Simulation summary

At the r²SCAN level, filled skutterudite UPt4Ge12 shows a unit cell volume of 641.9 Å³ and a number of atoms in the cell of 34.